r²SCAN gives Al5 Co1 Sc1 (No. 123) an energy above hull of 0.0 meV/atom, a cohesive energy of 4.29 eV/atom, a states at Fermi level of 0.30 per eV per atom, an unenhanced Sommerfeld coefficient of 4.97 mJ/(mol K²) and a density of 3.55 g/cm³.

r²SCAN predicts that Ag5 Sr2 Zn2 (No. 123) has an energy above hull of 100 meV/atom, a cohesive energy of 2.46 eV/atom, a states at Fermi level of 0.37 per eV per atom, an unenhanced Sommerfeld coefficient of 7.92 mJ/(mol K²) and a density of 7.08 g/cm³.

r²SCAN predicts that Co2 Ni1 Si1 (No. 123) has an energy above hull of 56 meV/atom, a cohesive energy of 4.96 eV/atom, a states at Fermi level of 0.35 per eV per atom, an unenhanced Sommerfeld coefficient of 3.36 mJ/(mol K²) and a density of 7.95 g/cm³.

PBEsol+DMFT gives 1T-VS2 (P-3m1) (+3.38% shear strain between [11-20] and [0001]) an electronic heat capacity coefficient γ of 9.936 mJ/(mol K²).

r²SCAN gives Au1 Si1 Sr1 (No. 198) an energy above hull of 43 meV/atom, a cohesive energy of 3.98 eV/atom, a states at Fermi level of 0.20 per eV per atom, an unenhanced Sommerfeld coefficient of 1.44 mJ/(mol K²), a density of 7.10 g/cm³ and a formation energy with spin-orbit coupling of -0.706 eV/atom.

PBEsol+DMFT gives ordered ZrNiGe0.5Si0.5 (No. 99) (on the lattice of Nb2Ni2GeSi) an electronic heat capacity coefficient γ of 6.123 mJ/(mol K²).

PBEsol+DMFT predicts that gamma-TiCu (No. 129) (-1.5% biaxial strain in the (110) plane) has an electronic heat capacity coefficient γ of 3.236 mJ/(mol K²). As measured, unstrained Cu0.5Ti0.5 (alloy, amorphous) has a Sommerfeld coefficient of 4.24 mJ/(mol K²) (melt-spun ribbon, pulse calorimetry).

r²SCAN predicts that Al2 Ni4 Sc1 Ta1 (No. 123) has an energy above hull of 0.0 meV/atom, a cohesive energy of 5.30 eV/atom, a states at Fermi level of 0.63 per eV per atom, an unenhanced Sommerfeld coefficient of 11.84 mJ/(mol K²), a density of 7.98 g/cm³ and a formation energy with spin-orbit coupling of -0.574 eV/atom.

r²SCAN gives In1 Nb4 Ta1 (No. 12) an energy above hull of 73 meV/atom, a cohesive energy of 6.01 eV/atom, a states at Fermi level of 0.93 per eV per atom, an unenhanced Sommerfeld coefficient of 13.20 mJ/(mol K²), a density of 9.90 g/cm³ and a formation energy with spin-orbit coupling of 0.003 eV/atom.

PBEsol+DMFT predicts that Co1 Cu4 Ti1 (No. 216) has an electronic heat capacity coefficient γ of 27.240 mJ/(mol K²).

PBEsol+DMFT predicts that Ga1 Pd1 Sc1 (No. 194) has an electronic heat capacity coefficient γ of 3.153 mJ/(mol K²).

r²SCAN predicts that Ir2 Mn1 Zr1 (No. 123) has an energy above hull of 0.0 meV/atom, a cohesive energy of 6.57 eV/atom, a states at Fermi level of 0.29 per eV per atom, an unenhanced Sommerfeld coefficient of 2.76 mJ/(mol K²), a density of 13.94 g/cm³ and a formation energy with spin-orbit coupling of -0.763 eV/atom.

r²SCAN gives Co1 Fe3 Mo2 (No. 194) an energy above hull of 198 meV/atom, a cohesive energy of 4.89 eV/atom, a states at Fermi level of 0.91 per eV per atom, an unenhanced Sommerfeld coefficient of 12.84 mJ/(mol K²) and a density of 9.02 g/cm³.

r²SCAN gives Hf2 Pt9 Rh1 (No. 123) an energy above hull of 43 meV/atom, a cohesive energy of 6.52 eV/atom, a states at Fermi level of 0.70 per eV per atom, an unenhanced Sommerfeld coefficient of 19.8 mJ/(mol K²), a density of 19.46 g/cm³ and a formation energy with spin-orbit coupling of -0.726 eV/atom.

PBEsol+DMFT gives a (101) film of B1 Mg2 Pd2 Pt4 (about 9 Å thick ({111} on the underlying cubic axes), with Ag for the outermost Mg) an electronic heat capacity coefficient γ of 9.909 mJ/(mol K²).

r²SCAN predicts that Mg1 Pd2 Zn2 (No. 127) has an energy above hull of 48 meV/atom, a cohesive energy of 3.09 eV/atom, a states at Fermi level of 0.35 per eV per atom, an unenhanced Sommerfeld coefficient of 4.10 mJ/(mol K²) and a density of 8.02 g/cm³.

r²SCAN predicts that Hf1 K2 Np1 S4 (No. 10) has an energy above hull of 51 meV/atom, a cohesive energy of 4.83 eV/atom, a states at Fermi level of 0.34 per eV per atom, an unenhanced Sommerfeld coefficient of 6.40 mJ/(mol K²), a density of 5.25 g/cm³ and a formation energy with spin-orbit coupling of -1.758 eV/atom.

r²SCAN+U predicts that Ba2 Fe1 Lu1 O6 (No. 225) has an isochoric heat capacity (50 K) of 39 J/(mol K), an isochoric heat capacity (100 K) of 98 J/(mol K), an isochoric heat capacity (200 K) of 172 J/(mol K), an isochoric heat capacity (298 K) of 206 J/(mol K), an isochoric heat capacity (600 K) of 237 J/(mol K) and an isochoric heat capacity (1000 K) of 245 J/(mol K).

r²SCAN predicts that Sc2FeRh5B2 (P4/mbm) has an energy above hull of 0.0 meV/atom, a cohesive energy of 6.04 eV/atom, a states at Fermi level of 0.27 per eV per atom, an unenhanced Sommerfeld coefficient of 6.4 mJ/(mol K²) and a density of 8.65 g/cm³.

PBEsol+DMFT predicts that Se1 Sn2 Ta1 Te7 V1 (No. 6) (at 8 GPa) has an electronic heat capacity coefficient γ of 13.78 mJ/(mol K²).

r²SCAN predicts that Al7 Cu5 Eu1 (No. 44) has an energy above hull of 0.0 meV/atom, a cohesive energy of 3.94 eV/atom, a states at Fermi level of 0.29 per eV per atom, an unenhanced Sommerfeld coefficient of 9.0 mJ/(mol K²) and a density of 5.67 g/cm³.

r²SCAN+rVV10, harmonic, at constant volume predicts that Pt1 Te5 (No. 10) has a harmonic heat capacity at 298 K by r2SCAN of 146.4 J/(mol K).

r²SCAN predicts that MoPd4Pt5 (P4/mmm) has an energy above hull of 25 meV/atom, a cohesive energy of 5.18 eV/atom, a states at Fermi level of 1.34 per eV per atom, an unenhanced Sommerfeld coefficient of 31.7 mJ/(mol K²), a density of 16.48 g/cm³ and a formation energy with spin-orbit coupling of -0.135 eV/atom.

r²SCAN predicts that Cu1 Ir1 Sr1 Zn1 (No. 160) has an energy above hull of 32 meV/atom, a cohesive energy of 3.82 eV/atom, a states at Fermi level of 0.41 per eV per atom, an unenhanced Sommerfeld coefficient of 3.84 mJ/(mol K²), a density of 8.00 g/cm³ and a formation energy with spin-orbit coupling of -0.239 eV/atom.